Simulation summary

Calculations on tetragonal YLiCl4 (I4_1/a) with TASK yield a theoretical Eg^dir − Eg (TASK) of 0.02 eV.
Calculations on rhombohedral Li2GeWO6 (R3) with TASK yield a theoretical Eg^dir − Eg (TASK) of 0.39 eV.
Calculations on Ag2HgI2Br2 (C2) with TASK yield a theoretical Eg^dir − Eg (TASK) of 0.00 eV.
Calculations on cubic Ba2Rb2Te3 (I2_13) with TASK yield a theoretical Eg^dir − Eg (TASK) of 0.00 eV.